First-principles data

| compound | space group | theory | remark | total magnetization per formula unit [Bohr magnetons] |
|---|---|---|---|---|
| LuNi5 | P6/mmm | DFT (r2SCAN) | - | 1.96 |
| ReO3 | P6_322 | DFT-PBE | - | 0.00 |
| TiTaN | Pmn2_1 | DFT (r2SCAN) | - | 0.00 |
| YRh(BO3)2 | P2/c | DFT (r2SCAN) | - | 0.00 |
| MgAlV3N5 | P3m1 | DFT (r2SCAN) | - | 0.54 |
| ScNi3CuH4 | Cm | DFT (r2SCAN) | - | 0.00 |
| CaBiMgO2(AsO4) | Pnma | PBE0 | - | 0.00 |
| N2SeS2Cl | Pbca | HSE06+D3 | - | 0.00 |
| CoCO3 | R-3c | r2SCAN+U | - | 0.00 |
| Hf4FeIr3 | I4/mmm | r2SCAN-L | - | 1.46 |
| Li3BaMg | Cm | DFT-PBEsol | - | 0.00 |
| Cu4FeGe2S7 | C2 | DFT (r2SCAN) | - | 0.00 |
| Na2LiTlF6 | R-3 | DFT (r2SCAN) | - | 0.00 |
| LiRuGa2 | Fm-3m | DFT (r2SCAN) | - | 0.00 |
| CaOsF6 | R-3m | DFT (LDA) | another spin order may be lower | 2.0 |
| La2SiN2S2 | P-1 | r2SCAN+rVV10 | - | 0.00 |
| V4MoS8 | Cm | DFT (r2SCAN) | - | 0.00 |
| Ti3Si | P4_2/n | DFT (r2SCAN) | - | 0.00 |
| LiGaSi5As6 | P31m | DFT (r2SCAN) | - | 0.00 |
| cubic Laves phase YCo2 | Fd-3m | DFT (LDA) | - | 0.00 |
| NaLi3TiO4 | P-43m | r2SCANh | - | 0.00 |
| Ca5Ti2N6 | C2/c | DFT (r2SCAN) | - | 0.00 |
| RbPbBr3 | R-3 | r2SCAN+rVV10 | - | 0.00 |
| Ba4DyO(BO3)3 | Cm | r2SCAN+rVV10 | 4f moments left out | 0.00 |